DFT results

Crystal	Symmetry	Theory	Remark	Result
monoclinic Mo9Si	P2_1/c	r²SCAN	-	magnetic moment per formula unit 0.00 μB
BaSrSi4	Pnma	r²SCAN+rVV10	-	total magnetic moment per formula unit 0.00 μB
orthorhombic RhCo3Ir5	Imm2	PBEsol	doubtful; another spin order may be lower	magnetic moment 1.04 μB per formula unit
orthorhombic CrFeP	Pnma	r²SCAN	-	net magnetic moment 0.00 μB per formula unit
MnCd	Pm-3m	LDA	-	total spin moment 0.00 μB/formula unit
tetragonal URuGa5	P4/mmm	r²SCAN	not the ground state	total magnetic moment 2.31 μB/formula unit
Cs3InH6	I4/m	r²SCAN	-	magnetic moment per formula unit 0.00 μB
orthorhombic In4S3	Pnma	r²SCAN	-	net moment 0.00 μB/formula unit
SrMoMnP2	I-4m2	r²SCAN	-	total magnetization 3.1 μB per formula unit
rhombohedral MnAl2TiO6	R3	PBEsol	not the ground state	magnetic moment 5.0 μB per formula unit
SnSb2Se3S	Pnma	r²SCAN+rVV10	-	net magnetic moment 0.00 μB/formula unit
orthorhombic GeSiO4	Cmmm	r²SCAN	-	total magnetization 0.00 μB per formula unit